formula; symmetry; method; result
spinel trinickel tetrasulfide; -; DFT-LDA; "cell volume V (56 atoms) 793.4 Å³; volume per atom 14.17 Å³"
half-Heusler NbCoSb; No. 216; r²SCAN; "conventional cell volume 210.4 Å³; number of atoms in the cell 12"
AgAu2VSe4; No. 111; SevenNet-l3i5 (machine-learned potential); "conventional cell volume 247.7 Å³; number of atoms in the cell 8"
HfVRu2; P4/mmm; GGA-PBE; "cell volume 61.52 Å³; number of formula units Z 1"
CaCo2O4; No. 227; GGA-PBEsol; unit cell volume (Z = 8) 589.3 Å³
Cd4SSe2Te; No. 12; HISS; "conventional cell volume 375.3 Å³; number of atoms in the cell 16"
LaY7V8O32; No. 82; r2SCANh; "unit cell volume 1144 Å³; number of atoms in the cell 96; volume per atom 11.92 Å³"
MnRuGe; No. 12; r²SCAN; "unit cell volume 166.8 Å³; number of atoms in the cell 12"
CsCo2P2; No. 139; vdW-DF3-opt1; "volume of the conventional unit cell 189.3 Å³; number of formula units Z 2; volume per atom 18.93 Å³"
AlHCl4; No. 15; r2SCAN+rVV10; "cell volume 551.0 Å³; number of atoms in the cell 24"
Ti2NiRhSb2; No. 160; r²SCAN; "unit cell volume (hexagonal axes) 326.9 Å³; number of formula units Z 3; volume per atom 18.16 Å³"
Sr3Fe2MoO9; No. 164; r2SCAN+U; conventional cell volume (Z = 1) 184.3 Å³